First-principles data

* GeSiB5 [C2]: r²SCAN+rVV10 unit-cell volume 299.9 Å³, number of formula units Z 4, volume per atom 10.71 Å³
* LiCl [Pm-3m]: WC cell volume V 33.62 Å³, number of atoms in the cell 2